| Crystal | Symmetry | Case | Method | Result |
|---|---|---|---|---|
| NbPtCuAl | #216 | - | MACE-MPA-0 (machine-learned potential) | lowest optical phonon frequency at Γ (imaginary shown as negative) 97.21 1/cm |
| Mg5Nb3N8 | R-3m | - | r²SCAN | reflectance at 450 nm 30 %; reflectance at 550 nm 27 %; reflectance at 633 nm 24 %; reflectance at 650 nm 23 % |
| ordered ScSi₀.₅Ge₀.₅S₃ | #146 | - | r²SCAN+D3(BJ) | enthalpy of formation -1.41 eV per atom |
| Ti₂W₄MnCo | #11 | (2+2) SL | PBEsol | net magnetization 0.13 μB per atom |
| Na₂WO₂F₄ | #12 | - | PBEsol | lowest optical phonon frequency at Γ (imaginary shown as negative) -110.9 1/cm; average high-frequency dielectric constant 2.374; n_avg (long-wavelength limit, mean over directions) 1.541 |
| HfNbMo₄ | #216 | - | r²SCAN | Hf 5d PDOS per atom integrated over occupied states 2.8; occupied Hf 5d band center relative to the Fermi level -2.13 eV; Nb 4d PDOS per atom integrated over occupied states 4.1; occupied Nb 4d band center relative to the Fermi level -2.03 eV; Mo 4d PDOS per atom integrated over occupied states 5.2; occupied Mo 4d band center relative to the Fermi level -2.65 eV |
| SrB₂O₄ | #60 | - | r²SCAN | highest polar LO phonon frequency 1586 1/cm |
| ordered Hf₀.₅Zr₀.₅P | #164 | - | r²SCAN | calculated electronic band gap 0.00 eV |
| Y₂SiO₅(201̄) [C2/c]/BaAl₂Te₄(100) [P4/nbm] | - | - | r²SCAN+rVV10 | work of separation (WoS) 0.51 J/m^2; minimum interfacial distance 2.57 Å; dipole-induced potential shift at the interface -0.75 eV |
| Zn₂Sn₃O₈ | #12 | temperature: 600 K | r²SCAN | κ_L ∥ a (within one 100 nm grain) 3.0 W/m-K; intragranular κ_lat along the b axis (grain size 100 nm) 5.9 W/m-K; intragranular κ_lat along the c axis (grain size 100 nm) 6.3 W/m-K |
| Ba₂CaPt₃O₆ | #69 | - | r²SCAN+U, scaled to measurement | r2SCAN+U-derived photon energy of Mn(II) emission 1.84 eV |
| Sc2SbTe | P63/mmc | - | r²SCAN+rVV10 | compression modulus 72 GPa |